Computed values

Compound; Space group; Method; Result
Ga2InP2As; No. 156; PET-OMat-S (machine-learned potential); "lowest optical phonon at the zone centre (negative if imaginary) 50.94 cm⁻¹; mean lattice thermal conductivity at 300 K 27.09 W/(m K); lattice thermal conductivity across the c axis at 300 K 28.26 W/(m K); lattice thermal conductivity along the c axis at 300 K 24.75 W/(m K); mean lattice thermal conductivity at 300 K with a single isotope of each element 27.54 W/(m K)"
Ni2Nd3B2N3; No. 139; DFT (PBE); "density 7.55 g/cm³; energy above competing phases -5 meV/atom; states at Fermi level 0.41 per eV per atom"